{"compound": "calcium magnesium selenide CaMgSe₂", "space_group": "R3̄m", "method": "DFT-r2SCAN", "largest phonon frequency in the Brillouin zone [1/cm]": 303, "highest long-wavelength LO phonon frequency ωLO [1/cm]": 303, "average phonon frequency [1/cm]": 158, "Debye temperature from the mean phonon frequency [K]": 303, "width of the largest phonon bandgap [1/cm]": 0, "zero-point energy [meV atom⁻¹]": 29.4}
{"compound": "sillenite-type bismuth silicon oxide", "system": "vacant Si site", "method": "DFT-HSE06", "remark": "further charges may be stable", "(+/2+) level relative to the valence band maximum [eV]": 0.43, "(+/2+) level's depth below the conduction band minimum [eV]": 3.18, "(−/+) level relative to the valence band maximum [eV]": 1.36, "(−/+) level's depth below the conduction band minimum [eV]": 2.25, "(4−/−) level relative to the valence band maximum [eV]": 1.38, "(4−/−) level's depth below the conduction band minimum [eV]": 2.22}